{"formula": "ThSnNSeI", "sg": "Pmmn", "case": "temperature: 300", "xc": "r2SCAN+rVV10", "phonon thermal conductivity along the c axis at room temperature from r2SCAN Boltzmann transport calculations [W m⁻¹ K⁻¹]": 0.28}
{"formula": "InSbTeSe2", "sg": "R3m", "case": "temperature: 300", "xc": "r2SCAN+rVV10", "phonon thermal conductivity along the c axis at room temperature from r2SCAN Boltzmann transport calculations [W m⁻¹ K⁻¹]": 0.48}